Computed values

Zn5La4P (P2_1/m, monoclinic) was studied in r2SCAN, where its net moment m per formula unit equals 0.00 μB. AlCo2Zr (Fm-3m, cubic) was studied in LDA (remark: other calculations of this phase find no net moment), where its net moment m per formula unit equals 0.88 μB. Tm2MgTiO6 (P21/c) was studied in r2SCAN (remark: 4f moments left out), where its net moment m per formula unit equals 0.00 μB. Within r2SCAN, Os2Ac5O12 (C2/m, monoclinic) is found to have a net moment m per formula unit of 0.00 μB. Within r2SCAN, paraelectric hexagonal YMnO3 (P63/mmc) is found to have a net moment m per formula unit of 0.00 μB. CeTi2Ga2Sb (P4mm) was studied in PBE (remark: another spin order may be lower), where its net moment m per formula unit equals 0.92 μB. Within r2SCAN, Mo5Cu4O17 (P-1, triclinic) is found to have a net moment m per formula unit of 0.00 μB. Hf4Zr8C8S5 (P-6m2) was studied in r2SCAN, where its net moment m per formula unit equals 0.00 μB. V11SiO24 (P-1, triclinic) was studied in r²SCAN+U, where its net moment m per formula unit equals 11.00 μB. Within PBE, Co9PtFeMn (P3m1, trigonal) (remark: another spin order may be lower) is found to have a net moment m per formula unit of 20.74 μB. Co16Y4B3C (P-6m2, hexagonal) was studied in r2SCAN, where its net moment m per formula unit equals 17.37 μB. costibite CoSbS (Pmn2_1, orthorhombic) was studied in r²SCAN+rVV10, where its net moment m per formula unit equals 0.00 μB.